With r2SCAN + SOC, we obtain for SrMn2CrF8 in Cmmm an orbital moments (spins along b, Cr) of -0.036 μB.
With r2SCAN+rVV10, we obtain for SrSe$_{2}$ in I4/mcm, No. 140 (at 600 K) a frequency below which heat is carried in 100 nm grains (50%) of 65 cm-1 and a frequency below which heat is carried in 100 nm grains (90%) of 120 cm-1.
Calculations on Rb$_{3}$Mn$_{2}$F$_{7}$ in I4/mmm, No. 139 with G0W0 from HSE06 yield a least direct gap within one spin by G0W0 from HSE06 of 7.54 eV, a splitting of the conduction edge between the spins by G0W0 from HSE06 of 0.00 eV, a band gap by G0W0 from HSE06 of 7.53 eV and a splitting of the valence edge between the spins by G0W0 from HSE06 of 0.00 eV.
Calculations on a neutral vacant Sb site in ordered In$_{0.75}$Ga$_{0.25}$Sb in P$\bar{4}$3m, No. 215 (Sb-rich) with r2SCAN+rVV10 yield a formation energy of 2.60 eV.